DFT results

| Compound | Symmetry | Functional | Undoped carriers of each sign (900 K) [per cm³] |
|---|---|---|---|
| Ca3AsP | P21/c | HSE06+SOC | 1.4e+16 |